Computed values

Hf₂CN (R-3m) by r2SCAN => unit-cell volume (hexagonal axes) 143.7 Å³, number of atoms in the cell 12
Na₂SrPbCl₆ (R3) by r2SCAN => unit-cell volume (hexagonal axes) 857.2 Å³, number of atoms in the cell 30
TiCrN2 (P4/mmm) by LDA => unit-cell volume (Z = 1) 34.87 Å³, volume per atom 8.716 Å³
Cd₂HgSe₂S (Cm) by PET-OMAD-S (machine-learned potential) => unit-cell volume 652.1 Å³, number of formula units Z 4
copper monofluoride (CuF) (Fm-3m) by PBEsol => unit-cell volume 89.87 Å³, number of atoms in the cell 8, volume per atom 11.23 Å³
LiPtInGa (F-43m) by PBE => unit-cell volume (Z = 4) 267.6 Å³
Nb₂MoIr (Fm-3m) by LDA => unit-cell volume (Z = 4) 250.3 Å³
Pd3Ni3Ge2Si (P-62m) by MACE-MPA-0 (machine-learned potential) => unit-cell volume (Z = 1) 120.3 Å³
AlGe (Cmcm) by r2SCAN => unit-cell volume 665.0 Å³, number of atoms in the cell 32
MgSc₂ZrO (P4/mmm) by SOGGA11 => unit-cell volume (Z = 1) 92.23 Å³, volume per atom 18.45 Å³
Ba₂SrInO (P4/mmm) by MACE-MPA-0 (machine-learned potential) => unit-cell volume (5 atoms) 161.4 Å³, volume per atom 32.28 Å³
K₃RbGe₂As₄ (Cm) by r2SCAN => unit-cell volume (20 atoms) 633.2 Å³
Ni₃In₂Sb₂ (Cm) by PET-OMat-S (machine-learned potential) => unit-cell volume 254.8 Å³, number of atoms in the cell 14
CaCoGe (P4/nmm) by PBEsol => unit-cell volume (Z = 2) 109.8 Å³, volume per atom 18.30 Å³
CeCuPO (R-3m) by PBEsol => unit-cell volume (hexagonal axes) 373.7 Å³, number of atoms in the cell 24
CaZnSi3 (I4mm) by PET-MAD-S 1.6 (machine-learned potential) => unit-cell volume 181.0 Å³, number of atoms in the cell 10
Sc₂Br₃ (C2/m) by r2SCAN => unit-cell volume 592.2 Å³, number of formula units Z 4
ZnNbF₆ (I4/m) by r2SCAN => unit-cell volume 440.6 Å³, number of formula units Z 4, volume per atom 13.77 Å³
In₂GaSb₃ (Imm2) by PBEsol => unit-cell volume 389.9 Å³, number of atoms in the cell 12
MgCu₂ (Fd-3m) by PBEsol => unit-cell volume 334.8 Å³, number of atoms in the cell 24
Ga3InN4 (R3m) by vdW-DF-cx => unit-cell volume (hexagonal axes) 304.9 Å³, number of formula units Z 3
Sc₃In₂Al (P4/mmm) by PBEsol => unit-cell volume (6 atoms) 124.0 Å³
Ba₂YInTe₅ (Cmc2₁) by vdW-DF3-opt2 => unit-cell volume (36 atoms) 1285 Å³, volume per atom 35.69 Å³
Bi₄Sb₂Te₅Se (P3m1) by SevenNet-0+D3(BJ) (machine-learned potential) => unit-cell volume (12 atoms) 387.3 Å³
Ag₂Cr₂TiSe₆ (P-31m) by PET-OMat-S (machine-learned potential) => unit-cell volume 234.6 Å³, number of atoms in the cell 11
tolovkite (IrSbS) by PBEsol => unit-cell volume 218.8 Å³, number of atoms in the cell 12, volume per atom 18.23 Å³
LiMn₂ScSe₄ (P2₁/c) by r2SCAN+rVV10 => unit-cell volume 318.6 Å³, number of formula units Z 2
VPtGa (I4mm) by PBEsol => unit-cell volume (6 atoms) 83.72 Å³
WPt7 (I4/mmm) by GFN1-xTB (tight binding) => unit-cell volume (Z = 2) 275.6 Å³
rocksalt scandium monoselenide by PBEsol => unit-cell volume 156.8 Å³, number of formula units Z 4, volume per atom 19.60 Å³
SrPd₃Cu₂ (P6/mmm) by PBEsol => unit-cell volume (Z = 1) 102.2 Å³, volume per atom 17.04 Å³
VNi₂Al (P4/mmm) by MS-PBEl => unit-cell volume 47.11 Å³, number of formula units Z 1, volume per atom 11.78 Å³